Calculated properties

## Bi2O3 (space group P63mc)
r2SCAN results
optical dielectric constant calculated with r2SCAN: 7.10

## Ca2SiF8 (space group C2/m)
r2SCAN results
pressure coefficient of the band gap dE_g/dP: 72.4 meV/GPa
theoretical hydrostatic deformation potential of the gap (dE_g/dlnV): -5.54 eV
theoretical derivative of the smallest direct gap with respect to ln V: -5.54 eV
bulk modulus −V(∂P/∂V): 76.5 GPa

## MnP-type WP (space group Pnma), Ag substituting for W, 1 in 16
optB88-vdW results
remark: doubtful: it includes the strain energy of another functional's geometry
ΔE_sub: 1.95 eV

## PbS3 (space group P21/m)
r2SCAN results
r2SCAN band gap without spin-orbit coupling: 0.37 eV

## InMn2Hf2 (space group Cmmm)
r2SCAN results
electric field gradient (EFG) V_zz at hafnium nuclei: -9.85 ×10²¹ V/m²
(V_xx − V_yy)/V_zz at the Hf site: 0.34
absolute value of the nuclear quadrupole coupling constant of hafnium: 803 MHz
highest Hf NQR frequency: 170 MHz
electric field gradient (EFG) V_zz at manganese nuclei: -4.59 ×10²¹ V/m²
(V_xx − V_yy)/V_zz at the Mn site: 0.87

## Co3Sr2 (space group P-3m1)
r2SCAN+rVV10 results
electric field gradient (EFG) V_zz at strontium nuclei: -6.84 ×10²¹ V/m²
(V_xx − V_yy)/V_zz at the Sr site: 0.00
absolute value of the nuclear quadrupole coupling constant of strontium: 50.4 MHz
highest Sr NQR frequency: 8.40 MHz

## Ga2AuPt3Mg4 (space group C2), +2% biaxial strain in the (001) plane
PET-OMAD-S (machine-learned potential) results
total energy per atom referenced to zero strain: 6.034 meV/atom
mean biaxial stress (tension positive): 2.731 GPa

## In3AlP4 (space group P-43m), interstitial H
HSE06 results
transition level (+1/−1) above E_v: 1.36 eV
transition level (+1/−1) below E_c: 0.64 eV

## Mg15Ag (space group P-6m2)
r2SCAN results
absorptive part of the interband relative permittivity at 0.5 eV: 27
absorptive part of the interband relative permittivity at 0.75 eV: 55
absorptive part of the interband relative permittivity at 1 eV: 149
absorptive part of the interband relative permittivity at 1.25 eV: 65
absorptive part of the interband relative permittivity at 1.5 eV: 29
absorptive part of the interband relative permittivity at 2 eV: 9.1

## AuAgF4 (space group I4/mcm), F interstitial
r2SCAN with HSE06 band edges results
acceptor level (0/−1) above E_v: 1.52 eV
acceptor level (0/−1) below E_c: 1.15 eV

## MnLi4SbO6 (space group C2)
r2SCAN+U results
energy above hull (E_hull): 8 meV/atom
density: 4.47 g cm⁻³
energy of formation including the spin-orbit interaction: -2.111 eV/atom

## MgHgS2O8 (space group C2/m)
r2SCAN results
avg. Bader charge (Mg): 1.80 e
avg. Bader charge (Hg): 1.27 e
avg. Bader charge (S): 4.11 e
avg. Bader charge (O): -1.41 e

## Ge2ON2 (space group Cmc21), Ge on N's site
r2SCAN with HSE06 band edges results
PL band width W(300 K) for hole capture by the -1 state: 0.51 eV

## Co12TmB6 (space group R-3m)
r2SCAN results
intraband plasma frequency: 2.81 eV
root-mean-square Fermi velocity: 2.20 ×10⁵ m/s
ρλ: 16.4 ×10⁻¹⁶ Ω m²
lowest plasma frequency ω_p: 2.52 eV
max. plasma freq.: 2.94 eV
ρ_0λ along the best axis: 16.3 ×10⁻¹⁶ Ω m²

## MgBeSe2 (space group I-42d), self-trapped hole
r2SCAN results
remark: no self-trapped carrier was found
polaron stabilization energy: 0.00 eV

## Sn3Ca(111) (space group Pm-3m), Sn3Ca termination above Sn3Ca
r2SCAN results
outward displacement of the outermost Ca atoms relative to the slab centre: -0.05 angstrom
outward displacement of the outermost Sn atoms relative to the slab centre: -0.06 angstrom

## SnAlF5 (space group Immm)
r2SCAN results
electric field gradient (EFG) V_zz at aluminum nuclei: -1.89 ×10²¹ V/m²
(V_xx − V_yy)/V_zz at the Al site: 0.78
absolute value of the nuclear quadrupole coupling constant of aluminum: 6.71 MHz
highest Al NQR frequency: 1.84 MHz
electric field gradient (EFG) V_zz at tin nuclei: -5.11 ×10²¹ V/m²
(V_xx − V_yy)/V_zz at the Sn site: 0.71

## La3Te4Br (space group Pnma)
r2SCAN+rVV10 results
mean atomic volume: 32.3 Å3/atom

## Al2S3 (space group Imm2), on the lattice of Al2Se3
PBEsol results
theoretical smallest direct gap: 2.076 eV
observed: unstrained Al2S3 (α, P61): band gap 4.1 eV (300 K)

## AmAlSrO4 (space group I4mm)
HSE06 results
theoretical direct gap E_g^dir: 3.23 eV

## In2Zn2Ca (space group I4/mmm)
r2SCAN results
D(E_F): 0.36 per eV per atom

## AgB2F8 (space group C2/m)
r2SCAN+rVV10 results
avg. Bader charge (Ag): 1.42 e
avg. Bader charge (B): 2.52 e
avg. Bader charge (F): -0.81 e

## KMgHgCl5 (space group C2/c)
r2SCAN+rVV10 results
energy above hull (E_hull): 49 meV/atom
cohesive energy (E_coh): 2.96 eV/atom
density: 3.45 g cm⁻³
energy of formation including the spin-orbit interaction: -1.699 eV/atom

## BaLaMgNbO6 (space group F-43m)
r2SCAN results
energy above hull (E_hull): 61 meV/atom
cohesive energy (E_coh): 6.37 eV/atom
density: 6.24 g cm⁻³